Computed values

PBEsol run on intermetallic RuCu [P4/mmm, #123] finished: lowest ω_opt(Γ) (< 0 if imaginary) = 166.8 1/cm, mean coefficient of linear thermal expansion at T = 300 K = 10.78 ppm/K, mean Gruneisen parameter ⟨γ⟩ (300 K) = 2.391, heat capacity at 300 K under constant pressure = 50.04 J/(mol K), 298.15 K entropy = 66.16 J/(mol K)
r2SCAN+rVV10 run on silver indium telluride (AgIn2Te3) [Imm2, #44] finished: convex hull distance ΔE_hull = 100 meV per atom, cohesion energy = 2.93 eV per atom, DOS at EF = 0.23 per eV per atom, Sommerfeld parameter γ from the bare DOS at EF = 3.30 mJ/(mol K²), ρ = 5.87 g/cm³, heat of formation with spin-orbit effects included = -0.258 eV per atom
PBEsol+DMFT run on intermetallic Ti2Co3Cu [R-3m, #166] finished: electronic specific-heat coefficient γ = 31.878 mJ/(mol K²)
r2SCAN run on intermetallic Ti4CoCu [P4/mmm, #123] finished: convex hull distance ΔE_hull = 10 meV per atom, cohesion energy = 4.74 eV per atom, DOS at EF = 0.56 per eV per atom, Sommerfeld parameter γ from the bare DOS at EF = 7.92 mJ/(mol K²), ρ = 5.87 g/cm³
r2SCAN run on intermetallic Ti6AuBi [Pm-3, #200] finished: convex hull distance ΔE_hull = 16 meV per atom, cohesion energy = 4.50 eV per atom, DOS at EF = 0.72 per eV per atom, Sommerfeld parameter γ from the bare DOS at EF = 13.60 mJ/(mol K²), ρ = 8.22 g/cm³, heat of formation with spin-orbit effects included = -0.274 eV per atom
r2SCAN run on intermetallic LaAuZn4 [Cmcm, #63] finished: convex hull distance ΔE_hull = 108 meV per atom, cohesion energy = 2.56 eV per atom, DOS at EF = 0.55 per eV per atom, Sommerfeld parameter γ from the bare DOS at EF = 7.80 mJ/(mol K²), ρ = 8.61 g/cm³, heat of formation with spin-orbit effects included = -0.364 eV per atom
r2SCAN run on Mn6Si2B [P-62m, #189] finished: CV at 50 K = 21.6 J/(mol K), CV at 100 K = 87.3 J/(mol K), CV at 200 K = 164.7 J/(mol K), CV at 298 K = 193.5 J/(mol K), CV at 600 K = 216.0 J/(mol K), CV at 1000 K = 221.4 J/(mol K)
r2SCAN run on hafnium manganese gallium carbide (Hf2Mn4Ga3C3) [C2/c, #15] finished: convex hull distance ΔE_hull = 94 meV per atom, cohesion energy = 5.15 eV per atom, DOS at EF = 0.37 per eV per atom, Sommerfeld parameter γ from the bare DOS at EF = 10.3 mJ/(mol K²), ρ = 9.08 g/cm³, heat of formation with spin-orbit effects included = -0.404 eV per atom